Q: What does r2SCAN give for Mg₂Ag₃Au₄ (C2/m)?
A: The average volume per atom is 17.3 Å³/atom.

Q: What does r2SCAN give for Ba₆Re₂ON₆ (R-3)?
A: The vibrational Helmholtz energy A_vib at 50 K is 41 meV/atom, the vibrational Helmholtz energy A_vib at 100 K is 36 meV/atom, the vibrational Helmholtz energy A_vib at 200 K is 15 meV/atom, the vibrational Helmholtz energy A_vib at 298 K is -16 meV/atom, the vibrational Helmholtz energy A_vib at 600 K is -152 meV/atom and the vibrational Helmholtz energy A_vib at 1000 K is -389 meV/atom.